DFT results

MgAl2SnO6 [R3]; DFT (r2SCAN); G: 118 GPa; elastic modulus: 297 GPa; Poisson coefficient: 0.26; D_calc: 5.01 g/cm³; inverse volume compressibility: 201 GPa; universal anisotropy index A^U: 0.22
HgSnBi2 [Fm-3m], at p = 4.5 GPa; revTPSS (remark: doubtful); electronic density of states near the Fermi level (within about 0.2 eV): 0.631 states/eV per atom; ⟨vF⟩: 8.641 10⁵ m/s